With r2SCAN, we obtain for Ti₂SiGe (space group C2/m) ((100) in-plane biaxial strain of -0.5%) a longest Ge–X distance (X = first-shell neighbor) of 3.128 angstrom.
With r2SCAN, we obtain for CuAgGeS₂Te (space group Cm) ((010) in-plane biaxial strain of -1.5%) a longest Ge–X distance (X = first-shell neighbor) of 2.228 angstrom and a strain along the (010) plane normal of 1.246 %.
With r2SCAN+rVV10, we obtain for Mg₂CdGeS₄ (space group Cm) ((001) in-plane biaxial strain of +1%) a longest Ge–X distance (X = first-shell neighbor) of 2.917 angstrom and a strain along the (001) plane normal of -0.588 %.